First-principles data

compound	functional	remark	result
L12 NbIr3 (111) grown on cubic LaCd (111)	r2SCAN+rVV10	-	interfacial work of separation 3.39 J/m2; shortest distance across the interface 2.77 Å; interfacial contact potential 1.78 eV
monoclinic Ta2O5 (110) grown on rhombohedral RbLaO2 (0001)	r2SCAN+rVV10	-	interfacial work of separation 0.364 J/m2; shortest distance across the interface 2.78 Å; dipole potential step across the interface 1.75 eV
tetragonal SrS2 (001) grown on cubic Si (100)	r2SCAN+rVV10	-	interfacial work of separation 2.42 J/m2; shortest distance across the interface 2.13 Å
cubic CoAl (110) grown on orthorhombic InGaN2 (100) [wurtzite (11-20)]	r2SCAN+rVV10	this method failed a lab check: work of separation	interfacial work of separation 2.22 J/m2
cubic SiGe (110) grown on hexagonal Ba4Ta2O9 (0001)	r2SCAN+rVV10	-	interfacial work of separation 0.959 J/m2; shortest distance across the interface 1.89 Å; dipole potential step across the interface 3.97 eV
fcc Pt (111) grown on cubic MgAg (111), coincidence cell 3	r2SCAN+rVV10	-	interfacial work of separation 3.12 J/m2; shortest distance across the interface 2.48 Å; interfacial contact potential 2.34 eV
P42/mnm MoO2(001) on Fm-3m Li2S(111)	r2SCAN+rVV10	this method failed a lab check: work of separation	interfacial work of separation 1.34 J/m2
tetragonal Mo2B (001) grown on rhombohedral LiPb (10-11)	r2SCAN+rVV10	-	interfacial work of separation 2.56 J/m2; shortest distance across the interface 2.89 Å; interfacial contact potential 0.809 eV
anti-Ruddlesden–Popper Ca4Bi2O (001) grown on TiO2 (100) (P42/mnm)	r2SCAN+rVV10	-	interfacial work of separation 0.976 J/m2; shortest distance across the interface 2.26 Å; dipole potential step across the interface -1.23 eV
NaCl-type TbTe (100) grown on tetragonal Ga2AsP (100) [zincblende (110)]	r2SCAN+rVV10	this method failed a lab check: work of separation	interfacial work of separation 0.91 J/m2
P41212 Ti5Si4(100) on Fm-3m Cu(111), fit 2	r2SCAN+rVV10	-	interfacial work of separation 3.17 J/m2; shortest distance across the interface 2.26 Å; interfacial contact potential -1.02 eV
Fd-3m Y2Ti2O7(100) on Pca21 HfO2(100)	r2SCAN+rVV10	-	interfacial work of separation 2.06 J/m2; shortest distance across the interface 1.98 Å; dipole potential step across the interface -0.76 eV
tetragonal AlInAs2 (100) [zincblende (110)] grown on rhombohedral InSe (0001)	r2SCAN+rVV10	-	interfacial work of separation 0.21 J/m2; shortest distance across the interface 3.42 Å; dipole potential step across the interface 0.00 eV
cubic CdSe (110) grown on orthorhombic PtO2 (010)	r2SCAN+rVV10	-	interfacial work of separation 1.23 J/m2; shortest distance across the interface 2.14 Å; dipole potential step across the interface -1.99 eV
Pm-3m Ti3AlN(100) on I41/amd YPO4(110), fit 2	r2SCAN+rVV10	this method failed a lab check: work of separation	interfacial work of separation 1.09 J/m2
cubic GaSb (110) grown on C-type Gd2O3 (110)	r2SCAN+rVV10	-	interfacial work of separation 0.57 J/m2; shortest distance across the interface 1.87 Å; dipole potential step across the interface 1.38 eV
tetragonal SmSF (001) grown on cubic BaSnO3 (100)	r2SCAN+rVV10	-	interfacial work of separation 0.498 J/m2; shortest distance across the interface 2.27 Å; dipole potential step across the interface 0.795 eV
I4/mcm W2B(001) on Pnma Sr2Sn(001)	r2SCAN+rVV10	this method failed a lab check: work of separation	interfacial work of separation 1.92 J/m2
I41/amd HfSiO4(100) on Imma Zn2SnO4(001) [spinel (100)]	r2SCAN+rVV10	-	interfacial work of separation 1.47 J/m2; shortest distance across the interface 2.04 Å; dipole potential step across the interface 0.766 eV
monoclinic As2Te3 (100) grown on orthorhombic LaAsTe (100)	r2SCAN+rVV10	-	interfacial work of separation 0.98 J/m2; shortest distance across the interface 3.11 Å; dipole potential step across the interface 2.08 eV
cubic SrTe (100) grown on monoclinic Ta2O5 (110)	r2SCAN+rVV10	-	interfacial work of separation 0.847 J/m2; shortest distance across the interface 2.52 Å; dipole potential step across the interface -0.166 eV
hexagonal Ta5N6 (10-10) grown on chalcopyrite CuBS2 (101)	r2SCAN+rVV10	this method failed a lab check: work of separation	interfacial work of separation 2.79 J/m2
Pbcm CaNb2O4(100) on I-4 Cu2ZnGeTe4(100)	r2SCAN+rVV10	-	interfacial work of separation 1.22 J/m2; shortest distance across the interface 2.64 Å
fcc Pd (111) grown on InSe (0001) (P63/mmc)	r2SCAN+rVV10	this method failed a lab check: work of separation	interfacial work of separation 1.10 J/m2
orthorhombic ThS2 (100) grown on tetragonal Ga2AsP (100) [zincblende (110)]	r2SCAN+rVV10	-	interfacial work of separation 0.90 J/m2; shortest distance across the interface 2.27 Å; dipole potential step across the interface 0.48 eV
orthorhombic ZrSi (111) grown on tetragonal BaCu2O2 (112)	r2SCAN+rVV10	this method failed a lab check: work of separation	interfacial work of separation 2.13 J/m2
rhombohedral GeTe (11-20) grown on monoclinic As2Se3 (010)	r2SCAN+rVV10	-	interfacial work of separation 0.369 J/m2; shortest distance across the interface 3.26 Å; dipole potential step across the interface 0.223 eV
F-43m CuI(100) on Pnnm RuP2(101)	r2SCAN+rVV10	-	interfacial work of separation 0.919 J/m2; shortest distance across the interface 2.29 Å; dipole potential step across the interface -0.0163 eV
cubic BaTe (100) grown on tetragonal SnO (001)	r2SCAN+rVV10	-	interfacial work of separation 0.281 J/m2; shortest distance across the interface 3.76 Å; dipole potential step across the interface -0.0733 eV
cubic HfN (100) grown on cubic CdTe (110)	r2SCAN+rVV10	this method failed a lab check: work of separation	interfacial work of separation 1.12 J/m2
fcc Cu (111) grown on tetragonal RbAgO (110)	r2SCAN+rVV10	this method failed a lab check: work of separation	interfacial work of separation 0.689 J/m2
Pnma GeSe(100) on R-3m Bi2Te3(0001)	r2SCAN+rVV10	-	interfacial work of separation 0.33 J/m2; shortest distance across the interface 3.34 Å